First-principles data

Formula, Symmetry, Method, Unit cell volume (Z = 1) [Å³], Volume per atom [Å³]
Al₂CuTi, "P4/mmm, No. 123", DFT-r2SCAN, 57.82, 14.46